Simulation summary

Formula	Functional	Remark	ion-relaxed inverse interfacial capacitance C_i⁻¹ [m²/F]	Relaxed-ion EOT penalty [Å]
trigonal silica (10-10) on 1L-MoS2	r2SCAN+rVV10	an idealized interface; this method failed its lab check	-7.2	-2.5
lead zirconate (001) (distorted by relaxation) on copper (100)	r2SCAN+rVV10	it rests on a soft mode; an idealized interface; this method failed its lab check	-0.3	-0.1
P21 HfZrO4(10-2) on P-6m2 WC(11-20)	r2SCAN+rVV10	an idealized interface; this method failed its lab check	0.7	0.2